{"compound": "HZO", "space_group": "Pc", "system": "H in an interstitial position paired with a vacant Zr site (H_i–Va_Zr), ordered alloy phase", "method": "PBE0", "remark": "the host may rearrange around v_Zr–H_i(+1); the host may rearrange around v_Zr–H_i(0)", "transition level above valence band (+1/0) [eV]": 1.69}
{"compound": "bixbyite In2O3", "space_group": "Ia-3", "system": "H on O's site", "method": "DD-RSH-CAM", "remark": "further charges may be stable", "transition level above valence band (+1/0) [eV]": 3.67, "transition level below conduction band (+1/0) [eV]": 0.03}
{"compound": "CdBe2Se3", "space_group": "Fdd2", "system": "Cd self-interstitial (Cd_i)", "method": "HSE06", "transition level above valence band (+2/+1) [eV]": 1.82, "transition level below conduction band (+2/+1) [eV]": 1.52, "transition level above valence band (+1/0) [eV]": 2.18, "transition level below conduction band (+1/0) [eV]": 1.16, "transition level above valence band (0/-1) [eV]": 2.98, "transition level below conduction band (0/-1) [eV]": 0.36}
{"compound": "BaZn(CO3)F2", "space_group": "P6_3/m", "system": "vacant Zn site (Va_Zn)", "method": "DD-RSH-CAM", "transition level above valence band (-1/-2) [eV]": 3.43, "transition level below conduction band (-1/-2) [eV]": 6.45}
{"compound": "Ag3SbSe4", "space_group": "Pmn2_1", "system": "Sb antisite on the Se site (Sb_Se)", "method": "HSE06", "transition level above valence band (+1/-1) [eV]": 0.29, "transition level below conduction band (+1/-1) [eV]": 0.58}
{"compound": "Rb4ThMo4O16", "space_group": "C2/c", "system": "N dopant on an O site (N_O), on the 8f position with (x, y, z) = (0.06, 0.44, 0.37)", "method": "DD-RSH-CAM", "remark": "further charges may be stable", "transition level above valence band (+3/+2) [eV]": 1.43, "transition level below conduction band (+3/+2) [eV]": 5.82, "transition level above valence band (+2/+1) [eV]": 2.83, "transition level below conduction band (+2/+1) [eV]": 4.42, "transition level above valence band (+1/-1) [eV]": 3.59, "transition level below conduction band (+1/-1) [eV]": 3.66}
{"compound": "O-Hf-Si-N glass (18.2 at.% Hf, 18.2 at.% Si and 18.2 at.% N, balance O)", "system": "Si antisite on the O site (Si_O), averaged over sites", "method": "r²SCAN", "remark": "the same calculation in HSE06 failed its lab check in oxides; a learned potential made the glass", "transition level above valence band (0/-2) [eV]": 2.83, "transition level above valence band (+2/-1) [eV]": 2.26}
{"compound": "PrErH2Cl4", "space_group": "P-6m2", "system": "Pr self-interstitial (Pr_i)", "method": "r2SCAN+rVV10 with HSE06 band edges", "remark": "4f levels left out", "transition level above valence band (+2/+1) [eV]": 3.50, "transition level below conduction band (+2/+1) [eV]": 1.50, "transition level above valence band (+1/0) [eV]": 4.10, "transition level below conduction band (+1/0) [eV]": 0.90}
{"compound": "delafossite copper gallium oxide", "system": "Cl dopant on an O site (Cl_O)", "method": "r2SCAN with HSE06 band edges", "transition level above valence band (+1/0) [eV]": 2.38, "transition level below conduction band (+1/0) [eV]": 0.07}
{"compound": "SrMg2Bi2", "space_group": "P-3m1", "system": "vacant Mg site (Va_Mg)", "method": "HSE06", "transition level above valence band (0/-1) [eV]": 0.02, "transition level below conduction band (0/-1) [eV]": 1.10, "transition level above valence band (-1/-2) [eV]": 0.08, "transition level below conduction band (-1/-2) [eV]": 1.04}
{"compound": "Cd2SeS", "space_group": "P-4m2", "system": "N dopant on a Se site (N_Se)", "method": "HSE06", "remark": "further charges may be stable", "transition level above valence band (0/-1) [eV]": 0.40, "transition level below conduction band (0/-1) [eV]": 1.36}
{"compound": "Rb2CuTaSe4", "space_group": "Fddd", "system": "Cu antisite on the Ta site (Cu_Ta)", "method": "HSE06", "transition level above valence band (+1/0) [eV]": 0.29, "transition level below conduction band (+1/0) [eV]": 2.62, "transition level above valence band (0/-1) [eV]": 1.63, "transition level below conduction band (0/-1) [eV]": 1.28, "transition level above valence band (-1/-2) [eV]": 1.96, "transition level below conduction band (-1/-2) [eV]": 0.95}
{"compound": "InGaS3", "space_group": "Cmc21", "system": "Tb on In's site", "method": "r2SCAN+rVV10 with HSE06 band edges", "remark": "4f levels left out", "transition level above valence band (+1/0) [eV]": 0.15, "transition level below conduction band (+1/0) [eV]": 2.62}
{"compound": "Bi3In5S12", "space_group": "C2/m", "system": "vacant S site (Va_S), Wyckoff position 4i (0.19, 0, 0.35)", "method": "DD-RSH-CAM", "remark": "further charges may be stable", "transition level above valence band (+2/0) [eV]": 1.71, "transition level below conduction band (+2/0) [eV]": 0.52}
{"compound": "Cu2CdSiS4", "space_group": "Pmn2_1", "system": "Si antisite on the Cu site (Si_Cu)", "method": "HSE06", "transition level above valence band (+3/+1) [eV]": 0.38, "transition level below conduction band (+3/+1) [eV]": 1.95, "transition level above valence band (+1/-1) [eV]": 1.67, "transition level below conduction band (+1/-1) [eV]": 0.66}
{"compound": "Ba(PF6)F", "space_group": "P-1", "system": "O dopant on a F site (O_F), Wyckoff position 2i (0.4, 0.69, 0.25)", "method": "r2SCAN with HSE06 band edges", "transition level above valence band (+1/0) [eV]": 1.38, "transition level below conduction band (+1/0) [eV]": 7.31, "transition level above valence band (0/-1) [eV]": 3.00, "transition level below conduction band (0/-1) [eV]": 5.69}
{"compound": "sapphire (alumina)", "system": "Mo in an interstitial position (Mo_i)", "method": "r2SCAN with HSE06 band edges", "transition level above valence band (+2/+1) [eV]": 5.22, "transition level below conduction band (+2/+1) [eV]": 2.87, "transition level above valence band (+1/0) [eV]": 6.08, "transition level below conduction band (+1/0) [eV]": 2.02, "transition level above valence band (0/-2) [eV]": 7.52}
{"compound": "beta-gallium oxide", "space_group": "C2/m", "system": "vacant O site paired with a F dopant on an O site (Va_O–F_O)", "method": "HSE06", "transition level above valence band (+3/+1) [eV]": 2.24, "transition level below conduction band (+3/+1) [eV]": 1.94}
{"compound": "Sr2(NO3)(OH)3", "space_group": "P-62m", "system": "La on Sr's site", "method": "HSE06", "remark": "further charges may be stable", "transition level above valence band (+1/0) [eV]": 4.02, "transition level below conduction band (+1/0) [eV]": 0.72}
{"compound": "chalcopyrite silver gallium selenide", "space_group": "I-42d", "system": "Ag antisite on the Ga site (Ag_Ga)", "method": "r2SCAN+rVV10 with HSE06 band edges", "remark": "further charges may be stable", "transition level above valence band (-1/-2) [eV]": 1.05, "transition level below conduction band (-1/-2) [eV]": 0.39}
{"compound": "chalcopyrite copper gallium sulfide", "space_group": "I-42d", "system": "H in an interstitial position (H_i)", "method": "HSE06", "transition level above valence band (+1/-1) [eV]": 1.31, "transition level below conduction band (+1/-1) [eV]": 0.83}
{"compound": "indium antimonate", "space_group": "P2_1/c", "system": "Mg dopant on an In site (Mg_In)", "method": "HSE06", "remark": "further charges may be stable", "transition level above valence band (0/-1) [eV]": 0.69, "transition level below conduction band (0/-1) [eV]": 2.05}
{"compound": "4H-germanium", "system": "substitutional B dopant (B_Ge), 4e site (0, 0, 0.09)", "method": "HSE06", "transition level above valence band (0/-1) [eV]": 0.02, "transition level below conduction band (0/-1) [eV]": 0.55, "experiment": "Ge (Fd-3m): defect level above the valence band 0.0104 eV (for B, 300 K, acceptor)"}
{"compound": "Ta3SBr7", "space_group": "Cm", "system": "Se on Br's site, site 4b at 0.18 0.25 0.27", "method": "HSE06", "transition level above valence band (0/-1) [eV]": 0.96, "transition level below conduction band (0/-1) [eV]": 0.62}
{"compound": "BaAgScS3", "space_group": "Pnma", "system": "Mn dopant on a Sc site (Mn_Sc)", "method": "r2SCAN with HSE06 band edges", "transition level above valence band (0/-1) [eV]": 0.52, "transition level below conduction band (0/-1) [eV]": 1.36}
{"compound": "NaAgZnF4", "space_group": "Imma", "system": "Zn self-interstitial (Zn_i)", "method": "HSE06", "remark": "further charges may be stable", "transition level above valence band (+2/+1) [eV]": 2.99, "transition level below conduction band (+2/+1) [eV]": 0.79, "transition level above valence band (+1/0) [eV]": 3.00, "transition level below conduction band (+1/0) [eV]": 0.78}
{"compound": "bismuth selenide", "space_group": "C2/m", "system": "H in an interstitial position (H_i)", "method": "r2SCAN+rVV10 with HSE06 band edges", "transition level above valence band (+1/0) [eV]": 0.84, "transition level below conduction band (+1/0) [eV]": 0.00}
{"compound": "BaAsSe3", "space_group": "P2_1/c", "system": "vacant As site (Va_As)", "method": "r2SCAN+rVV10 with HSE06 band edges", "remark": "further charges may be stable", "transition level above valence band (+1/-1) [eV]": 1.42, "transition level below conduction band (+1/-1) [eV]": 1.00}
{"compound": "yttrium borohydride", "space_group": "Fm-3c", "system": "vacant B site (Va_B)", "method": "r2SCAN with HSE06 band edges", "transition level above valence band (+1/0) [eV]": 4.77, "transition level below conduction band (+1/0) [eV]": 1.12, "transition level above valence band (0/-1) [eV]": 5.02, "transition level below conduction band (0/-1) [eV]": 0.88}
{"compound": "Bi12SnO20", "space_group": "I23", "system": "O self-interstitial (O_i)", "method": "HSE06", "transition level above valence band (+2/0) [eV]": 0.89, "transition level below conduction band (+2/0) [eV]": 2.62, "transition level above valence band (0/-2) [eV]": 1.64, "transition level below conduction band (0/-2) [eV]": 1.88}
{"compound": "Ba2BN2F", "space_group": "Pnma", "system": "Ba vacancy, site 4c at 0.18 0.25 0.51", "method": "HSE06", "transition level above valence band (+1/-1) [eV]": 0.52, "transition level below conduction band (+1/-1) [eV]": 3.17, "transition level above valence band (-1/-2) [eV]": 0.67, "transition level below conduction band (-1/-2) [eV]": 3.02}
{"compound": "hafnium pyroarsenate", "space_group": "P2_1/c", "system": "F dopant on an O site (F_O), 4e site (0.46, 0.07, 0.36)", "method": "r2SCAN with HSE06 band edges", "transition level above valence band (+1/-1) [eV]": 3.22, "transition level below conduction band (+1/-1) [eV]": 3.03}